Holes in 4H-SiC (P63mc) was studied in PBEsol on HSE06 bands+SOC, where its highest phonon energy equals 121 meV. rock-salt PbSe (Fm-3m) was studied in BLYP (remark: negative for an imaginary frequency, so the structure is unstable in this method), where its TO phonon at Γ equals -37.8 cm⁻¹. As measured, it has a zone-centre TO phonon of 44 cm⁻¹ (NaCl type, 77 K). Within DFT-HSE06, hexagonal O₈V₃Zn₂ (P6₃mc, no. 186) (remark: the magnetic order is undecided) is found to have a largest atomic moment of 0.79 μB, a magnetisation of 0.25 T and a lead of parallel spins over the best other order of 0.0 meV per magnetic atom. Within DFT-r2SCAN, a (110)-oriented surface of cubic Al₂₀CaCr₂ (Fd3̄m, no. 227) (3 Al (out of 5 Al) termination above CrAl and, on the other side, 2 Al termination above 2 Al (out of 5 Al) and CaCrAl₅) is found to have a mean surface energy of 1.13 J/m² and a mean tensile surface stress averaged over directions of 2.1 N/m. Within r2SCAN+U, tetragonal GdMn₂O₅Ra (P4/mmm, no. 123) is found to have an electrons per atom (filled shells, O 2p) of 5.1 and a band centre from the Fermi level (filled shells, O 2p) of -3.85 eV. HfTiAl2 (P4/mmm) (+1.5% shear strain between [001] and [110]) was studied in DFT-PBEsol, where its lowest optical phonon at the zone centre (negative if imaginary) equals 209.7 cm⁻¹. Zirconium-site promethium (Pm_Zr) in tetragonal OTeZr (P4/nmm, no. 129) was studied in r2SCAN+rVV10 with HSE06 band edges (remark: 4f levels left out), where its transition level above valence band (0/-1) equals 0.02 eV and its transition level below conduction band (0/-1) equals 1.27 eV. Within r2SCAN+rVV10 shifted to the HSE06 gap, Rb2GeI2Cl2 (I4/mmm) is found to have a theoretical onset above band gap of 0.00 eV, an onset of direct absorption at 10 per μm of 2.93 eV, a direct absorption at 589 nm of 2.3 per μm and an efficiency of an ideal solar cell 0.5 μm thick by direct absorption of 20.8 %. orthorhombic Nb₄Zn (Fmmm, no. 69) was studied in DFT-r2SCAN, where its elastic constant (C44) equals 51.6 GPa, its elastic constant (C55) equals 60.1 GPa and its elastic constant (C66) equals 44.9 GPa. Within MACE-MPA-0 (machine-learned potential), LiFe2Si (Fm-3m) is found to have a lowest optical phonon at the zone centre (negative if imaginary) of 132.8 cm⁻¹. Within DFT-r2SCAN, LiSn3BiTe5 (R3m) is found to have a formation energy of -0.40 eV per atom. monoclinic Ce₃Hf₂P₆Zr (C2/m, no. 12) was studied in DFT-r2SCAN, where its states at the Fermi level per eV per atom of its element (Ce 5d) equals 0.36, its states at the Fermi level per eV per atom of its element (Ce 4f) equals 1.51, its states at the Fermi level per eV per atom of its element (Hf 5d) equals 0.59, its states at the Fermi level per eV per atom of its element (Zr 4d) equals 0.81 and its states at the Fermi level per eV per atom of its element (P 3p) equals 0.096. CsPbAsCl6 (P312) was studied in r2SCAN+rVV10, where its mean Bader basin volume (Cs) equals 39.3 Å³, its mean Bader basin volume (Pb) equals 24.7 Å³, its mean Bader basin volume (As) equals 14.1 Å³ and its mean Bader basin volume (Cl) equals 34.0 Å³. monoclinic Cd₃I₂O₁₂Pb₂Se₄ (P2/c, no. 13) was studied in DFT-r2SCAN, where its bulk modulus equals 30 GPa. Magnesium-site aluminum (Al_Mg) in rhombohedral GeLa₂MgO₆ (R3̄, no. 148) (in the growth that favours it most) was studied in r2SCAN with HSE06 band edges (remark: further charges may be stable), where its formation energy with Fermi level at valence band top (charge +1) equals -2.84 eV and its formation energy with Fermi level at valence band top (charge -1) equals 7.75 eV. Within DFT-r2SCAN, FeSbTe (P21/c) (remark: without LO-TO splitting) is found to have a highest zone-center phonon of 266 cm⁻¹.